Computed values

According to HSE06 hybrid DFT, the (112) facet of CrVO4-type indium phosphate (O-terminated, with O and O beneath, from the bulk band edges) has a surface electron affinity (EA) of 4.71 eV.
According to HSE06 hybrid DFT, ordered In0.75Ga0.25P in I-42m has a unit-cell edge length a of 5.793 Å, a unit-cell parameter c of 11.57 Å, a mass density of 4.604 g/cm^3, a mean distance to the closest neighbouring atom of 2.447 Å and a closest atom–atom distance of 2.386 Å.
At the HSE06 hybrid DFT level, V3Rh2Pt in P4/mmm shows a compression modulus of 270 GPa.
According to r2SCAN meta-GGA, Al2CoRu in P4/mmm has an incompressibility K of 180 GPa.
According to r2SCAN meta-GGA, GeN6Ti2W in Cc has a mass density of 6.53 g/cm^3 and a cohesion energy of 5.88 eV/atom.
At the r2SCAN meta-GGA level, O8P2Rb3Sr in C2/m shows an energy distance to the opposite-spin VBM of 0.22 eV.
According to r2SCAN meta-GGA, Ga3Mg4Pt2 in C2/m has an elastic modulus c46 of -14.2 GPa.
At the r2SCAN meta-GGA level, Al2InN4Sc in C2/m (biaxial ε∥ = +1%, (001) plane) shows a calculated band gap of 2.33 eV.
According to r2SCAN meta-GGA, O6Sr3V in Cmc21 has a net magnetic moment μ of 0.00 Bohr magnetons per atom.
At the r²SCAN+rVV10 level, MgCl2·H2O in Pnma shows a B/G of 3.63, a speed of longitudinal sound waves of 4.24 km/s, a S-wave velocity VS of 1.90 km/s, a mean sound velocity vm of 2.15 km/s, a Debye temperature (ΘD) of 260 K and a glass limit of κ_lat of 0.74 W/(m K).
At the r²SCAN+rVV10 with HSE06 band edges level, La at the W position (La_W) in 2H-tungsten diselenide (remark: further charges may be stable) shows a luminescence band width at 300 K for capture of an electron by the defect with charge 0 of 0.18 eV.
According to SCAN, AgF6K2Na in Fm-3m (remark: doubtful: a missing or small moment may come from starting with too little spin, or none) has a calculated band gap of 0.00 eV.
At the r2SCAN meta-GGA level, CCr2V in Cmcm shows a formation enthalpy of -0.10 eV/atom.
At the rVV10 level, Se2Te2VW in P-6m2 shows a formation enthalpy of -0.30 eV/atom.
According to r²SCAN+U shifted to the HSE06 gap, LaMn3Rh4O12 in Im-3 has a long-wavelength refractive index of 2.66, a high-frequency dielectric constant of 7.09, a refractive index at 589 nm of 2.88, a photon energy hν at the 1 per micron onset of direct absorption of 2.49 eV, a calculated absorption edge offset above Eg of 0.14 eV and a photon energy hν at the 10 per micron onset of direct absorption of 3.18 eV.
At the r2SCAN meta-GGA level, Ag4AlZn4 in I4/mmm shows a compression modulus of 106 GPa.